{"formula": "hexagonal BaIn2", "sg": "P63/mmc", "xc": "MACE-MPA-0 (machine-learned potential)", "conventional cell volume (Z = 2) [Å³]": 190.6}
{"formula": "tetragonal BiIO2Zn", "sg": "I4mm", "xc": "SOGGA11", "remark": "doubtful: it relaxed to a cell whose proportions differ from the given one's by over 8%", "unit cell volume (10 atoms) [Å³]": 248.6}
{"formula": "rhombohedral B4O12Sc3Tl", "sg": "R32", "xc": "DFT-r2SCAN", "volume of the conventional unit cell (hexagonal axes, 60 atoms) [Å³]": 647.4, "volume per atom [Å³]": 10.79}
{"formula": "triclinic Cu3Fe8O16Zn", "sg": "P1", "xc": "r²SCAN+U", "conventional cell volume (Z = 1) [Å³]": 298.5, "volume per atom [Å³]": 10.66}
{"formula": "orthorhombic BeLu2O4", "sg": "Pnma", "xc": "DFT-r2SCAN", "conventional cell volume (Z = 4) [Å³]": 345.2}
{"formula": "cubic AlGaN2Sc6", "sg": "Fm-3m", "xc": "DFT-r2SCAN", "cell volume V [Å³]": 675.2, "number of formula units Z": 4, "volume per atom [Å³]": 16.88}
{"formula": "monoclinic BaHPd", "sg": "P21/c", "xc": "DFT-r2SCAN", "unit-cell volume (12 atoms) [Å³]": 272.4}
{"formula": "B1 NZr", "xc": "MACE-MPA-0 (machine-learned potential)", "volume of the unit cell [Å³]": 97.95, "number of atoms in the cell": 8}
{"formula": "K2SeS2O6", "sg": "P21/c", "xc": "DFT-r2SCAN", "cell volume [Å³]": 817.1, "number of formula units Z": 4}
{"formula": "Bi4SOSe2Cl4", "sg": "Cm", "xc": "PET-OMat-S+D3(BJ) (machine-learned potential)", "remark": "doubtful: it relaxed to a cell whose proportions differ from the given one's by over 8%", "unit cell volume (Z = 2) [Å³]": 650.7, "volume per atom [Å³]": 27.11}
{"formula": "CeCoIn5", "sg": "P4/mmm", "xc": "r²SCANh", "volume of the conventional unit cell [Å³]": 163.9, "number of formula units Z": 1, "volume per atom [Å³]": 23.41}
{"formula": "trigonal CSiSn6", "sg": "P3m1", "xc": "DFT-PBEsol", "conventional cell volume [Å³]": 222.5, "number of formula units Z": 1}
{"formula": "trigonal InNi2PdSb", "sg": "P3m1", "xc": "HSE12", "unit cell volume (Z = 1) [Å³]": 80.86}
{"formula": "tetragonal CdCu3O6Sn2", "sg": "P4mm", "xc": "rev-vdW-DF2", "cell volume V [Å³]": 156.0, "number of atoms in the cell": 12, "volume per atom [Å³]": 13.00}
{"formula": "NbWSeS3", "sg": "Pm", "xc": "r²SCAN+rVV10", "unit cell volume (6 atoms) [Å³]": 116.5, "volume per atom [Å³]": 19.42}
{"formula": "orthorhombic B3CV3", "sg": "Cmcm", "xc": "DFT-r2SCAN", "volume of the conventional unit cell [Å³]": 237.4, "number of formula units Z": 4}
{"formula": "MnRuPtAl", "sg": "F-43m", "xc": "PET-OMat-S (machine-learned potential)", "unit-cell volume (Z = 4) [Å³]": 224.1}
{"formula": "C2H4N2O2", "sg": "P21/c", "xc": "r²SCAN+rVV10", "unit cell volume (Z = 4) [Å³]": 349.2, "volume per atom [Å³]": 8.730}
{"formula": "Cs4VO4", "sg": "C2/c", "xc": "PBE+U", "conventional cell volume [Å³]": 931.7, "number of atoms in the cell": 36}
{"formula": "GaAlNAs", "sg": "R3m", "xc": "DFT-PBEsol", "volume of the conventional unit cell (hexagonal axes, Z = 3) [Å³]": 198.1, "volume per atom [Å³]": 16.51}
{"formula": "hexagonal MnTe", "xc": "DFT-r2SCAN", "conventional cell volume [Å³]": 97.88, "number of atoms in the cell": 4}
{"formula": "Ti2SiGe3", "sg": "P3m1", "xc": "PET-MAD-S 1.6 (machine-learned potential)", "remark": "doubtful: it relaxed to a cell whose proportions differ from the given one's by over 8%", "cell volume [Å³]": 139.2, "number of atoms in the cell": 6}
{"formula": "rhombohedral Be3HgS3Se", "sg": "R3m", "xc": "PET-MAD-S 1.6+D3(BJ) (machine-learned potential)", "volume of the conventional unit cell (hexagonal axes, 24 atoms) [Å³]": 410.8, "volume per atom [Å³]": 17.12}
{"formula": "Y2Re3In", "sg": "R-3m", "xc": "revTPSS", "cell volume V (hexagonal axes, Z = 3) [Å³]": 345.8, "volume per atom [Å³]": 19.21}
{"formula": "Al2Ga2AsPSb2", "sg": "Pm", "xc": "PET-OMat-S+D3(BJ) (machine-learned potential)", "volume of the unit cell (8 atoms) [Å³]": 201.0}
{"formula": "rhombohedral LuS2Tl", "sg": "R-3m", "xc": "r²SCAN+rVV10", "cell volume V (hexagonal axes) [Å³]": 296.5, "number of atoms in the cell": 12, "volume per atom [Å³]": 24.71}
{"formula": "bcc Al", "xc": "SCAN", "cell volume V [Å³]": 33.42, "number of atoms in the cell": 2, "volume per atom [Å³]": 16.71}
{"formula": "monoclinic Cu3O6Y", "sg": "C2/m", "xc": "DFT-r2SCAN", "cell volume (Z = 2) [Å³]": 257.0}
{"formula": "tetragonal Al3Co2Pd", "sg": "P4/mmm", "xc": "DFT-HSE06", "volume of the conventional unit cell (Z = 1) [Å³]": 72.98, "volume per atom [Å³]": 12.16}
{"formula": "orthorhombic MoPd2", "sg": "Immm", "xc": "DFT-r2SCAN", "unit-cell volume (Z = 2) [Å³]": 89.14}
{"formula": "orthorhombic In2PdSr", "sg": "Cmcm", "xc": "optB86b-vdW", "conventional cell volume [Å³]": 389.6, "number of formula units Z": 4}
{"formula": "monoclinic MoN6NbWZr3", "sg": "Cm", "xc": "MACE-MPA-0 (machine-learned potential)", "cell volume (24 atoms) [Å³]": 277.3}